{"formula": "Hg7S4Te3", "sg": "R3m, No. 160", "xc": "r2SCAN meta-GGA", "cell volume V (hexagonal axes, 42 atoms) [Å³]": 1255, "volume per atom [Å³]": 29.87}
{"formula": "HfPdAgIn", "sg": "F-43m, No. 216", "xc": "PET-OMAD-S (machine-learned potential)", "volume of the conventional unit cell (16 atoms) [Å³]": 284.9, "volume per atom [Å³]": 17.81}
{"formula": "Ta3W2Ti", "sg": "Cmm2, No. 35", "xc": "HISS", "volume of the conventional unit cell [Å³]": 204.9, "number of formula units Z": 2}
{"formula": "Ti3WCN", "sg": "C2", "xc": "DFT (PBE)", "conventional cell volume [Å³]": 154.6, "number of formula units Z": 2}